Calculated properties

## AgMoF8 (silver molybdenum fluoride) (No. 173)
r2SCAN+U results
total magnetic moment per formula unit: 0.00 μB

## Mg2CuFeO3Se (P4/nmm)
GGA-PBEsol results
remark: doubtful: a reported test of magnetic order or of stability may not show what is said of it; another spin order may be lower
total magnetic moment per formula unit: 3.53 μB

## Ba2CuTeO6 (I4/mmm)
HSEsol results
remark: other calculations of this phase find no net moment
total magnetic moment per formula unit: 1.0 μB

## BeWMoN4 (beryllium tungsten molybdenum nitride) (No. 160)
r²SCAN results
total magnetic moment per formula unit: 0.00 μB

## OsBeSi (osmium beryllium silicide) (No. 43)
r²SCAN results
total magnetic moment per formula unit: 0.00 μB

## Mn2P (manganese phosphide) (No. 129)
GGA-PBEsol results
remark: not the ground state
total magnetic moment per formula unit: 3.77 μB

## HgSnAs2 (mercury tin arsenide) (No. 122)
HSE06+D3 results
total magnetic moment per formula unit: 0.00 μB

## Co-Ni compound Co5Ni (No. 123)
LDA results
total magnetic moment per formula unit: 8.58 μB

## Fe-Co compound Fe5Co2 (No. 166)
GGA-PBEsol results
total magnetic moment per formula unit: 16.09 μB

## Zr-Mo-Mn compound ZrMo2Mn9 (No. 8)
r²SCAN results
total magnetic moment per formula unit: 4.20 μB

## BaSrScGaO5 (No. 5)
r²SCAN results
total magnetic moment per formula unit: 0.00 μB

## Cs4Sn2Te7 (cesium tin telluride) (No. 5)
r2SCAN+rVV10 results
total magnetic moment per formula unit: 0.00 μB

## CdVO3 (R-3c)
r²SCAN results
total magnetic moment per formula unit: 1.0 μB

## Rh-Zn-Ga compound Rh3ZnGa2 (No. 123)
r²SCAN results
total magnetic moment per formula unit: 0.00 μB

## CsRbIrCl4Br2 (No. 119)
LDA results
remark: another spin order may be lower
total magnetic moment per formula unit: 0.91 μB

## Na2Cr3TaO8 (sodium chromium tantalum oxide) (No. 166)
PBE+U results
remark: another spin order may be lower
total magnetic moment per formula unit: 9.00 μB

## rock-salt YO
r²SCAN results
total magnetic moment per formula unit: 0.00 μB

## SrNb8O14 (strontium niobium oxide) (No. 55)
r²SCAN results
total magnetic moment per formula unit: 0.00 μB

## NaTlPo (No. 62)
r2SCAN+rVV10 results
total magnetic moment per formula unit: 0.00 μB

## La4FeSb2Se10 (No. 57)
BLYP results
remark: in its own antiferromagnetic order
total magnetic moment per formula unit: 0.00 μB

## Ti12Sn3GeO32 (No. 5)
r2SCANh results
total magnetic moment per formula unit: 0.00 μB

## MgSb5 (magnesium antimonide) (No. 156)
r2SCAN+rVV10 results
total magnetic moment per formula unit: 0.00 μB

## Sr6Ir5O15 (strontium iridium oxide) (No. 155)
r²SCAN results
total magnetic moment per formula unit: 1.00 μB

## Mn4HgO5 (manganese mercury oxide) (No. 87)
HSE results
remark: another spin order may be lower
total magnetic moment per formula unit: 19.51 μB